Calculated properties

Crystal & Symmetry & System & Method & Remark & Result \\
\hline
CaY2Si2S8 & Cc & - & r²SCAN & - & highest phonon frequency ω$_{max}$ 582 cm^-1; highest LO phonon frequency at Γ 582 cm^-1; mean phonon frequency 243 cm^-1; Debye characteristic temperature from the first moment of the phonon spectrum 466 K; widest phononic band gap 111 cm^-1; vibrational energy at 0 K 45.2 meV per atom \\
monoclinic K$_{3}$NpO$_{4}$ & #13 & - & r²SCAN & - & rms vibrational amplitude of potassium along a single axis at T = 0 K 0.064 Å; rms vibrational amplitude of neptunium along a single axis at T = 0 K 0.029 Å; rms vibrational amplitude of oxygen along a single axis at T = 0 K 0.061 Å \\
α-Al$_{2}$O$_{3}$ & - & W interstitial & r²SCAN with HSE06 band edges & - & unpaired-spin count for q = +6 0.00; unpaired-spin count for q = +5 1; unpaired-spin count for q = +2 2; unpaired-spin count for q = +1 1; unpaired-spin count for q = 0 0.00; unpaired-spin count for q = -2 0.00 \\
melt-quenched amorphous B–N–H (37 at.% B, 32 at.% N and 31 at.% H, 2.405 g/cc) & - & - & r²SCAN+rVV10 & a learned potential made the glass; the glass is under strong stress; this method failed its lab check; its conductivities tend to be low & 600 K thermal conductivity by the Allen-Feldman (AF) method 2.18 W/mK \\